Within PBEsol+DMFT, W$_3$V$_2$C$_5$ [Amm2] is found to have a largest persistent d-electron local moment in the paramagnet of 0.173 μB, a maximum short-time (τ = 0) d-shell moment of 1.739 μB and a quasi-particle mass in units of the bare band mass of 1.102.
The C$_{O}$–C$_{O}$ complex in alpha-quartz silicon(IV) oxide was studied in PBE0 (remark: C_O–C_O(-2) has rearranged away from the named sites; C_O–C_O(-4) may not be converged), where its transition level ε(2-/4-) measured from the VBM equals 8.12 eV.
amorphous Al58Si42 oxynitride with 27% N was studied in r2SCAN (remark: a learned potential made the glass), where its energy of formation per atom equals -2.460 eV per atom.
BiLa$_2$O$_5$ [C2] was studied in r2SCAN, where its Froehlich coupling parameter of the electron polaron equals 2.72, its electron polaron binding energy equals 156 meV, its polaron mass for electrons equals 2.0 m0, its hole Fröhlich coupling constant equals 6.04 and its mean longitudinal optical phonon energy equals 55 meV.
Within HSE06, Ba2YCo2F11 [P32] is found to have a largest unsigned sphere-projected magnetic moment among cobalt sites of 2.62 μB.
Within r2SCAN, Li$_4$TeO$_5$ [P$\bar{1}$] (remark: without LO-TO splitting) is found to have a highest-frequency Γ mode without LO–TO splitting of 744 cm⁻¹.
Within r²SCAN+rVV10, Sr6Te3Se2S [C2/m] is found to have a G of 27.3 GPa, an E-modulus of 67.3 GPa, a transverse contraction ratio of 0.23, a mass density of 4.61 g cm⁻³, a bulk modulus B of 42.1 GPa and an elastic anisotropy (universal index) of 0.74.
Within r2SCAN, Ir$_9$Sc$_2$La [R$\bar{3}$m] is found to have a La 5d partial density of states at the Fermi level per eV per La atom of 0.45, a La 4f partial density of states at the Fermi level per eV per La atom of 0.10, a Sc 3d partial density of states at the Fermi level per eV per Sc atom of 0.43 and an Ir 5d partial density of states at the Fermi level per eV per Ir atom of 1.21.
Ag2CrO5 [C2/c] was studied in r²SCAN shifted to the HSE06 gap, where its theoretical excess of the optical onset over the energy gap equals 0.05 eV, its direct-transition absorption onset at α = 10 × 10⁴ cm⁻¹ equals 0.85 eV, its direct contribution to the absorption coefficient at 589 nm equals 23 per μm and its ideal PCE at 0.5 μm absorber thickness (direct transitions only) equals 24.8 %.
Within r2SCAN, CuCa$_2$F$_8$ [C2/m] is found to have a G of 20.8 GPa, an E-modulus of 56.9 GPa, a transverse contraction ratio of 0.37, a mass density of 3.47 g cm⁻³, a bulk modulus B of 71.1 GPa and an elastic anisotropy (universal index) of 15.
Within HSEsol, Zr$_2$Se$_3$Te [P3m1] (on the lattice of Pt2Se3Te) is found to have a DOS within ~0.2 eV of E$_F$ of 0.140 states/eV per atom.
CaZn2 [Imma] was studied in r2SCAN, where its mean Bader basin volume V$_{Bader}$ of Ca equals 14.7 Å^3 and its mean Bader basin volume V$_{Bader}$ of Zn equals 23.6 Å^3.
Within r2SCAN, Sr$_4$LaO$_{10}$B$_3$ [Cm] is found to have an RMS atomic displacement (Sr, a axis, 298 K) of 0.095 Å, a root-mean-square displacement of strontium atoms along b at 298 K of 0.114 Å, an rms displacement of Sr along c at 298 K of 0.091 Å, an RMS atomic displacement (La, a axis, 298 K) of 0.082 Å, a root-mean-square displacement of lanthanum atoms along b at 298 K of 0.112 Å and an rms displacement of La along c at 298 K of 0.073 Å.
Within r2SCAN, Cd2OTe [I-42d] (at 300 K) is found to have an a-axis lattice thermal conductivity of a single 100 nm grain of 1.5 W/(m K), a single-grain lattice thermal conductivity κ$_l$ (b axis, 100 nm grain) of 1.5 W/(m K) and a κ$_L$ along c in a single 100 nm grain of 1.4 W/(m K).
Within HSE06, Ti$_4$Cd$_3$SrO$_{12}$ [Im$\bar{3}$] is found to have a theoretical electronic band gap of 3.60 eV.
A (0001) slab of Mo$_4$Ti [R$\bar{3}$m] (4.5 Å film) was studied in LDA (remark: doubtful: it includes the strain energy of another functional's geometry), where its specific surface energy equals 3.36 J m⁻².
In$_2$CaI$_4$ [C2/m] was studied in r²SCAN+rVV10, where its distance to the convex hull equals 33 meV/atom, its cohesion energy equals 2.96 eV per atom, its mass density equals 4.68 g cm⁻³ and its formation energy per atom including spin-orbit coupling equals -1.040 eV per atom.
Within r²SCAN+rVV10, GaCl$_4$ [C2/m] is found to have an effective mass of electrons of 18.00 m0.
InZr$_3$ [P6$_3$/mmc] was studied in HSE12s, where its lowest Γ-point phonon frequency excluding acoustic modes (imaginary reported as negative) equals 102.3 cm⁻¹.
Within HSE06, Co2In3AgCu4 [Amm2] is found to have a DOS within ~0.4 eV of E$_F$ of 0.247 states/eV per atom, a DOS spin polarization near E$_F$ of -10.60 % and a maximum atom-resolved spin moment of 1.927 μB.
Within r²SCAN+rVV10 and r²SCAN, SbBO3 [Cc] is found to have a C46 of 2.6 GPa.
Within r²SCAN with HSE06 band edges, Li$_{i}$ in tetragonal dicopper sulfide (in the growth that favours it most) is found to have a formation energy at the VBM for charge state +1 of 0.42 eV, a formation energy at the VBM for charge state 0 of 2.13 eV and a formation energy at the VBM for charge state -1 of 4.04 eV.
Within PBEsol, BaZn2Al [R-3m] is found to have a bulk resistivity at room temperature of 37.7 micro-ohm cm.
IrSe2F [C2/m] (at 600 K) was studied in r2SCAN, where its median phonon MFP for thermal transport equals 36 nm, its median heat-carrier speed equals 2.2 km/s and its median relaxation time of heat-carrying phonons equals 15 ps.